Simulation summary

With r2SCAN, we obtain for FeNi₆Sb [P-6m2, hexagonal] a heat of formation of -0.05 eV atom⁻¹.
Calculations on CrV₂(PO₄)₃ [C2/c, monoclinic] with r2SCAN+U shifted to the HSE06 gap yield an index of refraction at 58° to the a-axis for a wavelength of 589 nm of 1.89, a refractive index n along [010] at λ = 589 nm of 1.89 and a principal refractive index at 589 nm (axis inclined 25° to c) of 1.93.
With HSE06, we obtain for Rb₃Ag₂HgBr₉ [P-3m1, trigonal] a calculated band gap of 0.00 eV.
With r2SCAN+rVV10, we obtain for Bi₂Te₃ [P-3m1, trigonal] a normalized first moment of the occupied Te 5p projected density of states about the VBM of -2.17 eV.
With r2SCAN, we obtain for Pb3GeO5 [P21] a frequency of the strongest Raman-active phonon of 144 1/cm, an area percentage of the strongest Raman peak of 28, an absolute Raman scattering efficiency of the strongest line of 490 ×10⁻⁹ per cm per sr, a differential Raman cross section per unit volume summed over all lines of 1800 ×10⁻⁹ per cm per sr and an average ion-clamped dielectric constant of 5.01.
With r2SCAN, we obtain for Ba₂AuGa₃Ge₄ [P-4m2, tetragonal] an electric field gradient (EFG) Vzz at barium nuclei of -2.36 ×10²¹ V/m², an electric field gradient asymmetry η at the barium nucleus of 0.58, a size of the Ba NMR quadrupolar coupling CQ of 13.4 MHz and a highest Ba NQR frequency of 7.09 MHz.
Calculations on MgSc2GeN4 [I-42m] (-1% uniaxial strain along [100]) with MACE-MPA-0 (machine-learned potential) yield an energy relative to the unstrained structure of 0.316 meV/atom and a uniaxial stress (tension positive) of -0.753 GPa.
Calculations on K2MgSnS4 [I-42m] with PBEsol yield an elastic modulus C13 of 8.62 GPa, an elastic modulus C33 of 91.16 GPa, an elastic modulus C44 of 10.82 GPa, a ν (Hill average) of 0.256, a longitudinal wave velocity of the polycrystalline aggregate of 3.965 km/s and a speed of sound (shear waves, polycrystal) of 2.272 km/s.